DFT results

When C15H17ClCuN2O2 (P-1, triclinic) is calculated with r²SCAN+rVV10 shifted to the HSE06 gap, the photon energy at which the direct absorption coefficient reaches 1 μm⁻¹ is 3.12 eV, the theoretical onset energy in excess of the band gap E_g is 0.12 eV, the photon energy at which the direct absorption coefficient reaches 10 μm⁻¹ is 4.01 eV, the α_dir(589 nm) is 0.00 per μm and the ideal solar conversion efficiency of a 0.5 micron thick PV cell without phonon-assisted absorption is 0.7 %.
We ran r²SCAN shifted to the HSE06 gap on Sr2YCu3O6 (P4/mmm, tetragonal) and found that its photon energy at which the direct absorption coefficient reaches 1 μm⁻¹ is 3.35 eV, its theoretical onset energy in excess of the band gap E_g is 0.67 eV, its photon energy at which the direct absorption coefficient reaches 10 μm⁻¹ is 3.72 eV, its α_dir(589 nm) is 0.00 per μm and its ideal solar conversion efficiency of a 0.5 micron thick PV cell without phonon-assisted absorption is 1.5 %.
When GaZr2(PO4)3 (R-3c) is calculated with r²SCAN shifted to the HSE06 gap, the photon energy at which the direct absorption coefficient reaches 1 μm⁻¹ is 5.77 eV, the theoretical onset energy in excess of the band gap E_g is 0.03 eV, the photon energy at which the direct absorption coefficient reaches 10 μm⁻¹ is 5.86 eV, the α_dir(589 nm) is 0.00 per μm and the ideal solar conversion efficiency of a 0.5 micron thick PV cell without phonon-assisted absorption is 0.0 %.
We ran r²SCAN+U shifted to the HSE06 gap on LiSrMoF6 (P312) and found that its photon energy at which the direct absorption coefficient reaches 1 μm⁻¹ is 7.57 eV, its theoretical onset energy in excess of the band gap E_g is 3.01 eV, its photon energy at which the direct absorption coefficient reaches 10 μm⁻¹ is 8.47 eV, its α_dir(589 nm) is 0.00 per μm and its ideal solar conversion efficiency of a 0.5 micron thick PV cell without phonon-assisted absorption is 0.0 %.
When LiBaAlF6 (P21/c, monoclinic) is calculated with r²SCAN shifted to the HSE06 gap, the photon energy at which the direct absorption coefficient reaches 1 μm⁻¹ is 10.05 eV, the theoretical onset energy in excess of the band gap E_g is 0.18 eV, the photon energy at which the direct absorption coefficient reaches 10 μm⁻¹ is 10.64 eV, the α_dir(589 nm) is 0.00 per μm and the ideal solar conversion efficiency of a 0.5 micron thick PV cell without phonon-assisted absorption is 0.0 %.
When YCo3O6 (C2/m, monoclinic) is calculated with r²SCAN+U shifted to the HSE06 gap, the photon energy at which the direct absorption coefficient reaches 1 μm⁻¹ is 4.24 eV, the theoretical onset energy in excess of the band gap E_g is 0.08 eV, the photon energy at which the direct absorption coefficient reaches 10 μm⁻¹ is 4.37 eV, the α_dir(589 nm) is 0.00 per μm and the ideal solar conversion efficiency of a 0.5 micron thick PV cell without phonon-assisted absorption is 0.0 %.
When Ca7NbSi2N9 (P21/m) is calculated with r²SCAN shifted to the HSE06 gap, the photon energy at which the direct absorption coefficient reaches 1 μm⁻¹ is 3.18 eV, the theoretical onset energy in excess of the band gap E_g is 0.01 eV, the photon energy at which the direct absorption coefficient reaches 10 μm⁻¹ is 3.92 eV, the α_dir(589 nm) is 0.00 per μm and the ideal solar conversion efficiency of a 0.5 micron thick PV cell without phonon-assisted absorption is 2.9 %.
When CsKAl2Cl8 (R-3, rhombohedral) is calculated with r²SCAN+rVV10 shifted to the HSE06 gap, the photon energy at which the direct absorption coefficient reaches 1 μm⁻¹ is 7.27 eV, the theoretical onset energy in excess of the band gap E_g is 0.26 eV, the photon energy at which the direct absorption coefficient reaches 10 μm⁻¹ is 7.92 eV, the α_dir(589 nm) is 0.00 per μm and the ideal solar conversion efficiency of a 0.5 micron thick PV cell without phonon-assisted absorption is 0.0 %.